Simulation summary

Calculations on B2 CuTi with LAK yield a unit-cell volume (Z = 1) of 29.84 Å³.
Calculations on Cu5Al (space group F-43m) with WC yield a unit-cell volume (24 atoms) of 301.6 Å³.
Calculations on Cr3KS5 (space group C2/m, #12) with PBE yield a unit-cell volume (Z = 4) of 681.5 Å³.
Calculations on Al2GaSb3 (space group P3m1, #156) with r2SCAN yield a unit-cell volume of 351.9 Å³ and a number of formula units Z of 2.